{"compound": "PrPaO4", "space_group": "I41/amd", "method": "hybrid DFT (HSE06)", "remark": "without spin-orbit coupling", "electron complexity factor (HSE06)": 3.9, "minimum eigenvalue of the electron effective mass tensor at the HSE06 level [mₑ]": 1.84, "HSE06 electron effective mass along the heaviest direction [mₑ]": 3.35, "minimum vertical separation between the two lowest conduction bands near the CBM (HSE06) [eV]": 0.19, "assured Fermi surface complexity factor for electrons from HSE06": 3.9, "assured DOS mass md* for electrons from HSE06 [mₑ]": 5.34}
{"compound": "CuAl3As2Se2", "space_group": "P-4m2", "method": "hybrid DFT (HSE06)", "electron complexity factor (HSE06)": 2.7, "minimum eigenvalue of the electron effective mass tensor at the HSE06 level [mₑ]": 0.29, "HSE06 electron effective mass along the heaviest direction [mₑ]": 3.82, "minimum vertical separation between the two lowest conduction bands near the CBM (HSE06) [eV]": 0.00, "assured Fermi surface complexity factor for electrons from HSE06": 2.6, "assured DOS mass md* for electrons from HSE06 [mₑ]": 0.78}